Computed values

Ca₃N₅W₃ (P-1, no. 2) | DFT (r2SCAN) | E above hull: 321 meV per atom | cohesion energy: 5.66 eV/atom | DOS(E_F): 0.20 per eV per atom | γ_band: 5.2 mJ/(mol K²) | D_calc: 7.50 g/cm³ | spin-orbit-corrected formation energy per atom: -0.727 eV/atom
FeHfNiZr (F-43m, no. 216) | DFT (r2SCAN) | E above hull: 129 meV per atom | cohesion energy: 5.55 eV/atom | DOS(E_F): 0.95 per eV per atom | γ_band: 9.00 mJ/(mol K²) | D_calc: 9.88 g/cm³ | spin-orbit-corrected formation energy per atom: -0.212 eV/atom
SnTa₂ (I4/mmm, no. 139) | DFT (PBEsol) | wavenumber of the lowest-lying optical phonon at the Brillouin zone centre (negative if imaginary): 152.9 cm^-1 | isotropically averaged linear thermal expansion coefficient (TEC) at 300 K: 7.026 ppm/K | CTE perpendicular to c at 300 K: 5.226 ppm/K | c-axis coefficient of thermal expansion (CTE) at 300 K: 10.62 ppm/K | mode-averaged Grüneisen parameter at T = 300 K: 1.740 | C_P(T = 300 K): 73.80 J/(mol K)
Pd₉ScZn₂ (P4/mmm, no. 123) | DFT (r2SCAN) | E above hull: 46 meV per atom | cohesion energy: 4.15 eV/atom | DOS(E_F): 0.96 per eV per atom | γ_band: 27.0 mJ/(mol K²) | D_calc: 10.5 g/cm³
Ni₈Ru (I4/mmm, no. 139) | DFT (r2SCAN) | E above hull: 35 meV per atom | cohesion energy: 4.80 eV/atom | DOS(E_F): 0.78 per eV per atom | γ_band: 16.47 mJ/(mol K²) | D_calc: 9.58 g/cm³
CuTe₂Y₆ (P-62m, no. 189) | r2SCAN+rVV10 | E above hull: 21 meV per atom | cohesion energy: 4.66 eV/atom | DOS(E_F): 0.78 per eV per atom | γ_band: 16.56 mJ/(mol K²) | D_calc: 5.86 g/cm³ | spin-orbit-corrected formation energy per atom: -0.749 eV/atom
Fe₆HfZn₆ (Immm, no. 71) | DFT (r2SCAN) | E above hull: 96 meV per atom | cohesion energy: 3.32 eV/atom | DOS(E_F): 0.53 per eV per atom | γ_band: 16.2 mJ/(mol K²) | D_calc: 8.54 g/cm³ | spin-orbit-corrected formation energy per atom: 0.001 eV/atom
CFeLaN (P4/nmm, no. 129), (100) face, 7.2 Å film | PBEsol+DMFT | electronic heat capacity coefficient: 6.268 mJ/(mol K²)